DFT results

r2SCAN predicts that Y2Pd3GaSn4 in P-4m2 has a reflectivity at 450 nm of 53 %, a reflectivity at 550 nm of 54 %, a reflectivity at 633 nm of 54 % and a reflectivity at 650 nm of 53 %.
r2SCAN+rVV10 gives RbHCl2 in I4/mcm a calculated density of 2.59 g/cm^3, an energy relative to competing phases of -21 meV atom⁻¹ and a cohesive energy of the solid of 2.95 eV atom⁻¹.
r2SCAN gives Ca2MgRhO6 in P2_1/c a CBM effective mass of 1.00 m_0.
r2SCAN predicts that NiZnSi in P4/nmm has an unscreened Drude plasma frequency ħω_p of 6.58 eV, a minimum unscreened plasma energy over polarizations of 6.33 eV, a lowest plasmon energy ħω_pl of 17.42 eV, a −ε1/ε2 at 633 nm of 0.37, a solar absorptivity of the opaque material of 36 % and a visible transmittance T_vis at a film thickness of 10 nm of 35 %.
r2SCAN predicts that ScIn(PO4)2 in I-4m2 has a highest electromechanical coupling k² in the thickness-shear mode of 0.9 %, a largest effective e31 of a substrate-clamped film of 0.32 C m⁻² and an energy harvesting figure of merit in the optimum orientation of 1.2 GPa.
r2SCAN+rVV10 shifted to the HSE06 gap predicts that AuScTe2 in P2_1/c has a computed absorption onset relative to the band gap of 0.15 eV, an absorption threshold for vertical transitions at α = 10 μm⁻¹ of 1.85 eV, a coefficient of direct absorption for 589 nm light of 29 per μm and an ideal solar conversion efficiency of a 0.5 micron thick PV cell without phonon-assisted absorption of 29.1 %.
LDA predicts that InGe2Te3 in Immm (remark: doubtful: it includes the strain energy of another functional's geometry) has an enthalpy of formation of -0.13 eV atom⁻¹.
r2SCAN gives Sc3Zr3TaN8 in R-3m a CIELAB lightness L* of 43, an a* value of -1, a b* (CIELAB color) of -26 and a CIELAB chroma C* of 26.
HSE06 gives Cs4CaCr3I12 in Im-3 a computed VBM–CBM gap of 1.69 eV.
r2SCAN predicts that VCrIr6 in P-6m2 has an average volume per atom of 13.7 Å³/atom.
r2SCAN+rVV10 predicts that trigonal CaMg2Sb2(10-11) on a tetragonal MgF2(101) substrate has a work of separation per unit area of 0.65 J m⁻², a d_min (film–substrate) of 2.03 Å and an interfacial dipole energy of 0.43 eV.
r2SCAN+D3(BJ) gives Zn2Ge in Fm-3m an enthalpy of formation of 0.09 eV atom⁻¹.
evGW0@r2SCAN gives YSc6AlN8 in Cmmm a computed VBM–CBM gap of 1.08 eV.
PBE0 gives NaCa6GdF16 in P-6m2 (remark: the magnetic order is undecided) a maximum local magnetic moment of 6.89 μB, a magnetization of 0.27 T and an E(lowest non-FM order) − E(FM) of 0.0 meV per magnetic atom.
r2SCAN predicts that a neutral Au-on-In antisite (Au_In) in PdAuAgIn in P4_2/mmc (32-atom cell) has a DOS near EF (about ±0.4 eV) of 0.327 states/eV per atom.
HSE06 gives substitutional Ca on the Al site next to substitutional Mg on the Al site (Ca_Al–Mg_Al) in α-Al2O3 in R-3c (remark: the host may rearrange around Ca_Al–Mg_Al(+2); the host may rearrange around Ca_Al–Mg_Al(+1)) a (+2/+1) CTL above the VBM of 0.24 eV and a (+2/+1) CTL below the CBM of 7.87 eV.